{"compound": "monoclinic La3Pd4Zn7", "space_group": "C2/m, no. 12", "method": "DFT (r2SCAN)", "compression modulus [GPa]": 89}
{"compound": "tetragonal Mg4IrCu3", "space_group": "P4/mmm, no. 123", "method": "DFT (r2SCAN)", "compression modulus [GPa]": 93}
{"compound": "fresnoite-type Rb2V3O8", "method": "r2SCAN+U", "compression modulus [GPa]": 42}
{"compound": "hexagonal ordered BaAuSb0.5As0.5", "space_group": "P-6m2, no. 187", "method": "r2SCAN+rVV10", "compression modulus [GPa]": 57}
{"compound": "tetragonal Sc3Ti4N8", "space_group": "I4/mmm, no. 139", "method": "DFT (r2SCAN)", "compression modulus [GPa]": 234}
{"compound": "orthorhombic BaAg2GeSe4", "space_group": "I222, no. 23", "method": "r2SCAN+rVV10", "compression modulus [GPa]": 41}
{"compound": "tetragonal ordered Hf0.5Ti2.5In2", "space_group": "P4/mmm, no. 123", "method": "DFT (r2SCAN)", "compression modulus [GPa]": 101}
{"compound": "cubic TiIrP", "space_group": "F-43m, no. 216", "method": "WC", "compression modulus [GPa]": 199}
{"compound": "tetragonal KLiZnS2", "space_group": "I-4m2, no. 119", "system": "keeping the RbLiZnS2 lattice", "method": "PET-MAD-S 1.6 (machine-learned potential)", "compression modulus [GPa]": 25}
{"compound": "monoclinic Sc8PdAg2", "space_group": "C2/m, no. 12", "method": "DFT (r2SCAN)", "compression modulus [GPa]": 74}
{"compound": "triclinic C15H13KN2OS2", "space_group": "P-1, no. 2", "method": "r2SCAN+rVV10", "compression modulus [GPa]": 12}
{"compound": "hexagonal CoBi", "space_group": "P63/mmc, no. 194", "method": "DFT-PBEsol", "compression modulus [GPa]": 124}